First-principles data

[DFT-r2SCAN] MgTi5O10 (space group P21/m): net moment = 0.12 μB/atom
[DFT-r2SCAN] CaY2Sc (space group R3m): net moment = 0.05 μB/atom
[DFT-r2SCAN] SnCoSc (space group P-62m): net moment = 0.00 μB/atom
[r²SCAN+U] MnAg2TeO6 (space group R3): net moment = 0.30 μB/atom
[DFT-r2SCAN] zircon-type ytterbium orthoarsenate: net moment = 0.00 μB/atom
[r²SCAN+rVV10] AlGaN2 (space group P3m1): net moment = 0.00 μB/atom
[r²SCANh] Ta4K2O11 (space group R-3c): net moment = 0.00 μB/atom
[DFT-r2SCAN] Y4PdGa (space group C2/c): net moment = 0.09 μB/atom
[DFT-HSE06] NiSc2As, (010) film, approximately 9 Å thick, indexed in the ordered unit cell, with Pd on the outermost Ni sites: net moment = 0.08 μB/atom
[r²SCAN+rVV10] CuWO6N (space group P21): net moment = 0.00 μB/atom
[DFT-r2SCAN] La4ScMg5 (space group P4/mmm): net moment = 0.00 μB/atom
[DFT-r2SCAN] GaAuZr (space group P63mc): net moment = 0.00 μB/atom
[r²SCAN+U] BaCu(SeO3)2 (space group Pmn21): net moment = 0.10 μB/atom
[DFT-r2SCAN] AgNi6W (space group P4/mmm): net moment = 0.00 μB/atom
[DFT-r2SCAN] LaSr2F8 (space group Immm): net moment = 0.09 μB/atom
[r²SCAN+rVV10] Ba3MnUS6 (space group R-3c): net moment = 0.00 μB/atom